compound	space group	case	measured	method	remark	result
orthorhombic Mo4Co3	No. 65	-	-	r2SCAN meta-GGA	-	lattice constant a 4.728 Å; lattice constant b 8.190 Å; lattice constant c 4.739 Å
tetragonal ordered W0.4Mo0.6	No. 139	-	-	r2SCAN meta-GGA	-	lattice constant a 3.157 Å; lattice constant c 15.79 Å; density 13.83 g/cm³; mean distance to the nearest neighbour 2.734 Å
rhombohedral CaBi2TiO6	No. 146	at 8 GPa	-	HSE06 hybrid DFT	-	lattice constant a 5.706 Å; lattice constant c 13.86 Å; density 7.670 g/cm³; mean distance to the nearest neighbour 2.042 Å; shortest distance from O to its first shell of neighbours 1.881 Å; longest distance from O to its first shell of neighbours 2.329 Å
hexagonal Rb2K4SbBi	No. 187	Sr dopant on a Rb site (SrRb) (next to 3 Bi and 6 K), 12.5% Sr	-	r2SCAN meta-GGA	-	lattice constant a 6.272 Å; lattice constant c 10.92 Å; mean distance from the doped site to its 9 nearest neighbours 3.873 Å; change in volume per atom -0.600 %
MAX-phase Ti2GaN	-	-	a = 3, c = 13.3 Å	MS2	-	lattice constant a 2.987 Å; lattice constant c 13.247 Å
orthorhombic Ta3W2Mo3	No. 44	+1% biaxial strain in the (010) plane	-	r2SCAN meta-GGA	-	lattice constant a 3.234 Å; lattice constant b 4.522 Å; lattice constant c 18.27 Å; density 14.89 g/cm³; mean distance to the nearest neighbour 2.752 Å; shortest distance from W to its first shell of neighbours 2.714 Å
orthorhombic CaCuBi	No. 62	-	-	DFT (PBEsol)	-	lattice constant a 7.602 Å; lattice constant b 4.616 Å; lattice constant c 7.874 Å; density 7.514 g/cm³; mean distance to the nearest neighbour 2.836 Å; shortest distance between two atoms 2.700 Å
trigonal Cd2HgSTe2	No. 156	-	-	r2SCAN meta-GGA	-	lattice constant a 4.485 Å; lattice constant c 10.98 Å; density 6.190 g/cm³; mean distance to the nearest neighbour 2.694 Å
trigonal TiBr2	No. 164	-	a = 3.629, c = 6.492 Å (CdI2 type)	vdW-DF3-opt2	-	lattice constant a 3.583 Å; lattice constant c 6.452 Å
cubic HfZrMoIr	No. 216	-	-	r2SCAN meta-GGA	-	lattice constant a 6.563 Å
hexagonal Ti4InAs3	No. 194	+2% biaxial strain in the (11-20) plane	-	r2SCAN meta-GGA	-	lattice constant a 3.634 Å; lattice constant c 26.75 Å; density 5.874 g/cm³; mean distance to the nearest neighbour 2.593 Å; shortest distance from In to its first shell of neighbours 3.006 Å; longest distance from In to its first shell of neighbours 3.027 Å
orthorhombic perovskite BaTiO3	-	Cd dopant on a Ti site (CdTi), 12.5% Cd	-	DFT (PBEsol)	-	lattice constant a 4.018 Å; lattice constant b 5.684 Å; lattice constant c 5.697 Å; mean distance from the doped site to its 6 nearest neighbours 2.181 Å; change in volume per atom 2.548 %
tetragonal MgV2O4	No. 141	Ta dopant on a Mg site (Ta_Mg), 1 in 4	-	r2SCAN meta-GGA	not the ground state	lattice constant a 5.955 Å; lattice constant c 8.631 Å; mean distance from the doped site to its 4 nearest neighbours 1.877 Å; change in volume per atom 3.576 %
CaNi4Sb2	P42/mnm	-	-	r2SCAN meta-GGA	-	lattice constant a 7.625 Å; lattice constant c 3.923 Å; density 7.549 g/cm³; mean distance to the nearest neighbour 2.584 Å; shortest distance between two atoms 2.501 Å
pretulite (ScPO4)	-	-	a = 6.578, c = 5.796 Å (tetragonal)	PBE+D3	-	lattice constant a 6.604 Å; lattice constant c 5.811 Å
TiPtS4	P2/m	at 1.5 GPa	-	r2SCAN+D3(BJ)	-	lattice constant a 5.488 Å; lattice constant b 3.471 Å; lattice constant c 5.794 Å; density 5.586 g/cm³; mean distance to the nearest neighbour 2.397 Å; mean distance from the S site to its 3 nearest neighbours 2.408 Å
ScTe3	-	freestanding sheet	-	r2SCAN meta-GGA	-	lattice constant a 4.258 Å; height between the outermost atoms 8.722 Å
tetragonal GdVO4	No. 141	H dopant on an O site (H_O), 1 in 24	-	DFT (PBEsol)	-	lattice constant a 7.174 Å; lattice constant c 6.313 Å; mean distance from the doped site to its nearest neighbour 1.709 Å; change in volume per atom -0.036 %
monoclinic Pt3Au2Cu4	No. 12	-	-	r2SCAN meta-GGA	-	lattice constant a 8.297 Å; lattice constant b 3.928 Å; lattice constant c 8.081 Å
orthorhombic ordered Y2PTe0.25Se0.75	No. 44	at 1 GPa	-	r2SCAN meta-GGA	-	lattice constant a 4.014 Å; lattice constant b 27.49 Å; lattice constant c 6.950 Å; density 5.196 g/cm³; mean distance to the nearest neighbour 2.820 Å; shortest distance from P to its first shell of neighbours 2.748 Å
FrAgF5	C2/m	-	-	r2SCAN meta-GGA	doubtful: two programs disagree under PBEsol	lattice constant a 11.22 Å
monoclinic ordered In0.5Al0.5P0.5As0.5	No. 8	-	-	HSE06 hybrid DFT	-	lattice constant a 13.54 Å; lattice constant b 4.085 Å; lattice constant c 7.079 Å; density 4.265 g/cm³; mean distance to the nearest neighbour 2.437 Å; β of the conventional cell 99.97 °
Sn3GeSi2	P3m1	-	-	r2SCAN meta-GGA	-	lattice constant a 4.272 Å; lattice constant c 21.03 Å
monoclinic W2Co2NiRh	No. 5	-0.8% biaxial strain in the (001) plane	-	r2SCAN meta-GGA	-	lattice constant a 4.447 Å; lattice constant b 7.860 Å; lattice constant c 4.499 Å; density 14.31 g/cm³; mean distance to the nearest neighbour 2.558 Å; shortest distance from Co to its first shell of neighbours 2.545 Å
trigonal Ti10Sn7	No. 162	Mo dopant on a Ti site (MoTi) (14-fold site), 1 in 20	-	r2SCAN meta-GGA	-	lattice constant a 8.182 Å; lattice constant c 5.568 Å; mean distance from the doped site to its 14 nearest neighbours 3.040 Å; change in volume per atom -0.579 %
orthorhombic YNiAl2	No. 63	-	-	r2SCAN meta-GGA	-	lattice constant a 4.028 Å; lattice constant b 10.309 Å; lattice constant c 6.837 Å
tetragonal Hf2Ni2AlSb	No. 122	-	-	HSE06 hybrid DFT	-	lattice constant a 5.980 Å; lattice constant c 11.96 Å; density 9.673 g/cm³; mean distance to the nearest neighbour 2.556 Å; mean distance from Sb to its 4 nearest neighbours 2.597 Å
ZnO	-	-	a = 3.249, c = 5.205 Å (hexagonal), density = 5.675 g/cm³ (zincite, at STP)	r2SCAN meta-GGA	-	lattice constant a 3.239 Å; lattice constant c 5.231 Å; density 5.689 g/cm³; mean distance to the nearest neighbour 1.975 Å; shortest distance from Zn to its first shell of neighbours 1.975 Å; longest distance from Zn to its first shell of neighbours 1.980 Å
monoclinic Cd3PBrI2	No. 6	+0.75% uniaxial strain along [010]	-	r2SCAN meta-GGA	-	lattice constant a 7.210 Å; lattice constant b 4.469 Å; lattice constant c 7.735 Å; density 4.678 g/cm³; mean distance to the nearest neighbour 2.641 Å; shortest distance from Br to its first shell of neighbours 2.805 Å
SrIrZn2	R3m	-3% biaxial strain in the (0001) plane	-	r2SCAN meta-GGA	-	lattice constant a 4.226 Å; lattice constant c 16.44 Å; density 8.045 g/cm³; mean distance to the nearest neighbour 2.647 Å; shortest distance from Sr to its first shell of neighbours 3.133 Å; longest distance from Sr to its first shell of neighbours 3.385 Å
BaCuGe2	Cmcm	-	-	r2SCAN meta-GGA	-	lattice constant a 4.691 Å; lattice constant b 18.08 Å; lattice constant c 4.284 Å; density 6.327 g/cm³; mean distance to the nearest neighbour 2.716 Å; mean distance from Ba to its 15 nearest neighbours 3.465 Å
trigonal Hg3Zn3S2Se4	No. 156	Sb dopant on a Zn site (SbZn) (site 2 of 3), 1 in 12	-	r2SCAN meta-GGA	-	lattice constant a 4.161 Å; lattice constant c 20.46 Å; mean distance from the doped site to its 4 nearest neighbours 2.763 Å; change in volume per atom 2.690 %